formula; space group; method; formation energy [eV atom⁻¹]
Sr3CaAg6In2; Pm; GAM; -0.09